Formula & Symmetry & Theory & Theoretical electronic band gap [eV] \\
\hline
Tl2PbO4 & Fd-3m & DFT-HSE06 & 2.11 \\